Calculated properties

Task: estimate the r2SCAN + SOC result for n-type carriers in Ca6TiO8 in Fm-3m, No. 225.
Answer: Seebeck coefficient at 900 K and a carrier concentration of 1e+18 cm⁻³ -818 μV/K, Seebeck coefficient at 900 K and a carrier concentration of 1e+19 cm⁻³ -620 μV/K, Seebeck coefficient at 900 K and a carrier concentration of 1e+20 cm⁻³ -422 μV/K and Seebeck coefficient at 900 K and a carrier concentration of 1e+21 cm⁻³ -225 μV/K

Task: estimate the LDA result for ZnSeO4 (zinc selenate) in I41/a, No. 88.
Answer: Hill shear modulus 23.44 GPa, Young's modulus (Voigt–Reuss–Hill average) 61.95 GPa, C11 170.4 GPa, C12 117.8 GPa and C13 58.63 GPa

Q: What does HSE06 give for LaAmCl6 in P-6, No. 174?
A: The calculated band gap E_g is 2.83 eV.

Task: estimate the r²SCAN result for Ir2In2Ga in Immm, No. 71.
Answer: average QTAIM charge of Ir -1.10 e, average QTAIM charge of In 0.79 e and average QTAIM charge of Ga 0.62 e